{"formula": "In2Te2S", "sg": "Cm", "case": "(010) surface, 8.5 Å film", "xc": "LDA", "surface ionization energy [eV]": 5.5}
{"formula": "Sb2SeTe2", "case": "freestanding sheet", "xc": "PBEsol", "remark": "doubtful", "ionization potential [eV]": 5.5}